Calculated properties

According to r²SCAN+rVV10, Au2RuSe3 [P-1] has a unit cell volume of 267.8 Å³ and a number of formula units Z of 2. At the PET-OMAD-S (machine-learned potential) level, β-brass (CuZn) [Pm3̄m] shows a unit cell volume (2 atoms) of 24.62 Å³ and a volume per atom of 12.31 Å³.